Calculated properties

LDA predicts that NaTi2BiO6 (R3) has a volume of the conventional unit cell (hexagonal axes, Z = 3) of 338.7 Å³. PBEsol gives Mg2SnZn9O12 (P31m) a volume of the conventional unit cell of 296.0 Å³ and a number of atoms in the cell of 24.